YZrGa4 in Immm by r2SCAN → unit cell volume 229.1 Å³, number of formula units Z 2, volume per atom 19.09 Å³
Rb3Fe2F7 in I4/mmm by r2SCAN+U → unit cell volume 389.3 Å³, number of formula units Z 2